Computed values

When La2NiSiN (P21/m) is calculated with r2SCAN, the unscreened free-electron (Drude) plasma energy is 2.28 eV, the lowest unscreened intraband plasma energy over electric-field directions is 1.22 eV, the lowest plasmon frequency is 12.74 eV, the total solar absorptance of an opaque surface is 56 %, the daylight transmittance of a 10 nm film is 39 % and the hyperbolic bandwidth is 0.00 eV.

When cubic Nb2WMn (#225) is calculated with r2SCAN, the CIELAB lightness L* is 84, the redness (a*) is -1, the b* coordinate in CIELAB colour space is 8 and the chroma in the CIE L*a*b* colour space is 8.